DFT results

formula  symmetry  case  functional  theoretical bowing constant of the band gap [eV]
Cu1.5Ag1.5AsS4  Pmn21, orthorhombic  random solid solution  hybrid DFT (HSE06)  0.50